First-principles data

lead palladium oxide PbPdO2 in Imma, no. 74 by r2SCAN, with independent particles → thin-film extinction coefficient (k) at λ = 248 nm 2.05, n (film, λ = 248 nm) 2.55
sodium lead oxide NaPb3O6 in R3, no. 146 by r2SCAN, with independent particles → thin-film extinction coefficient (k) at λ = 248 nm 0.92, n (film, λ = 248 nm) 1.96
platinum hafnium oxide Pt6HfO8 in Fm-3m, no. 225 by r2SCAN with the gap of HSE06, with independent particles → thin-film extinction coefficient (k) at λ = 248 nm 1.23, n (film, λ = 248 nm) 2.55
Ba3SbN in P63/mmc, no. 194 by r2SCAN with the gap of HSE06, with independent particles → thin-film extinction coefficient (k) at λ = 248 nm 1.94, n (film, λ = 248 nm) 1.79
gallium rhodium vanadium oxide GaRh2V3O12 in P-1, no. 2 by r2SCAN+U with the gap of HSE06, with independent particles → thin-film extinction coefficient (k) at λ = 248 nm 0.67, n (film, λ = 248 nm) 2.42